According to DFT (PBE), GaTlTe$_2$ (P4/mmm) has a unit cell volume of 126.7 Å³ and a number of atoms in the cell of 4.

According to r2SCAN meta-GGA, Cu3Au-type Cu$_3$Pt has a unit cell volume (Z = 1) of 49.98 Å³ and a volume per atom of 12.49 Å³.

At the DFT (PBE) level, Ag$_2$As$_2$S$_3$Se$_3$ (Cm) shows a unit cell volume of 527.4 Å³ and a number of formula units Z of 2.

According to PET-OMat-S (machine-learned potential), ZnZr$_4$Mg (P4/mmm) (remark: doubtful: it relaxed to a cell whose proportions differ from the given one's by over 8%) has a unit cell volume (6 atoms) of 131.3 Å³.

According to DFT (PBE), BeCo$_2$Ti (Fm$\bar{3}$m) has a unit cell volume of 173.8 Å³ and a number of formula units Z of 4.

At the PET-OMAD-S (machine-learned potential) level, Cu$_4$CaSrSi$_4$ (Cmmm) shows a unit cell volume of 325.8 Å³ and a number of formula units Z of 2.

According to rev-vdW-DF2, 1T-SnSe$_2$ has a unit cell volume (Z = 1) of 78.79 Å³.

At the HSE06 hybrid DFT level, LiCaAlF6 (R3) shows a unit cell volume (hexagonal axes, Z = 3) of 334.5 Å³.

At the r2SCAN meta-GGA level, IrNi$_6$Mn (P4/mmm) shows a unit cell volume of 92.08 Å³, a number of formula units Z of 1 and a volume per atom of 11.51 Å³.

At the DFT (PBEsol) level, Mg$_2$BN$_2$Cl (C2/c) shows a unit cell volume (24 atoms) of 356.4 Å³.

At the r2SCAN meta-GGA level, RhV$_3$Ta$_2$ (P6$_3$/mmc) shows a unit cell volume of 179.6 Å³ and a number of atoms in the cell of 12.

According to MACE-MPA-0 (machine-learned potential), HfRu2In (Immm) has a unit cell volume of 135.0 Å³, a number of atoms in the cell of 8 and a volume per atom of 16.87 Å³.